Computed values

## trigonal HfWN (space group P3m1, No. 156), using the HfWC cell parameters
DFT (PBE) results
D(E) averaged from about 0.2 eV below to about 0.2 eV above EF: 0.382 states/eV per atom
mean Fermi speed: 5.692 10⁵ m/s

## orthorhombic Ge2AsP3 (space group Pnma, No. 62), temperature: 300, bands: hse06, carriers: holes, doping: 19
strained cells' levels (r2SCAN, without spin-orbit coupling) results
hole deformation potential: 2.5 eV